DFT results

According to r2SCAN meta-GGA, BeMnTe2 (space group I-42d) has a magnetic moment of 0.00 μB per formula unit.
At the DFT (PBEsol) level, nine-layer rhombohedral BaRuO₃ shows a net magnetisation of 0.00 μB per formula unit.
According to r2SCAN+rVV10, B1 SrTe has a total spin moment of 0.00 μB per formula unit.
At the DFT (PBEsol) level, Ca₂La₄Mn₂ON (space group #139) (remark: another spin order may be lower) shows a magnetic moment of 6.70 μB per formula unit.
According to DFT (PBEsol), MnAg₅ (space group #38) (remark: not the ground state) has a total magnetic moment of 4.17 μB per formula unit.
According to r2SCAN+U, Ba₃MnSb₂O₉ (space group #15) has a total spin moment per formula unit of 0.00 μB.
At the r2SCAN meta-GGA level, La₅Rh₂Sn (space group #140) shows a net moment of 0.91 μB/formula unit.
According to r2SCAN+rVV10, FeCoNi₆ (space group #63) (remark: another spin order may be lower) has a magnetic moment per formula unit of 9.38 μB.
According to GAM, NbFeBC (space group P4/nmm) (remark: another spin order may be lower) has a total magnetic moment per formula unit of 1.97 μB.
According to AM05, BaSrMnVO₆ (space group #216) (remark: another spin order may be lower) has a total spin moment per formula unit of 2.13 μB.
At the r2SCAN meta-GGA level, Sr6Y2Ga4O15 (space group P2/c) shows a magnetic moment per formula unit of 0.00 μB.
According to r2SCAN+rVV10, Tl₃UNp₂S₆ (space group #12) has a magnetic moment per formula unit of 11.00 μB.
According to r2SCAN meta-GGA, CaNi2As2 (space group I4/mmm) has a total magnetic moment per formula unit of 0.00 μB.
According to DFT (PBE), LuCl₃ (space group #148) has a magnetic moment per formula unit of 0.00 μB.
At the r2SCAN meta-GGA level, HgSnSCl₂ (space group #63) shows a total spin moment of 0.00 μB per formula unit.
At the r2SCAN+rVV10 level, SrSc₂TiS₆ (space group #19) shows a total magnetic moment of 0.00 μB per formula unit.
At the r2SCAN+U level, Be₂MoI₂Cl₅ (space group #28) shows a total spin moment per formula unit of 0.00 μB.
According to DFT (PBEsol), Mn₃GaN (space group #221) has a total spin moment of 2.85 μB/formula unit.
According to DFT (PBE), MnCu (space group #166) (remark: not the ground state) has a net moment per formula unit of 2.76 μB.
According to r2SCAN meta-GGA, Na₃HfNbSi₃O₁₂ (space group #9) has a total spin moment of 0.00 μB per formula unit.
According to r2SCAN meta-GGA, MoRh3 (space group Pm-3m) has a magnetic moment of 0.00 μB per formula unit.
According to r2SCAN meta-GGA, Ra2ZrSi2O8 (space group P4bm) has a total magnetic moment per formula unit of 0.00 μB.
At the r2SCAN+rVV10 level, In₅BiSe (space group #12) shows a total magnetic moment of 0.00 μB/formula unit.
At the r2SCAN+rVV10 level, Na2MgGeTe4 (space group I-4) shows a magnetic moment of 0.00 μB/formula unit.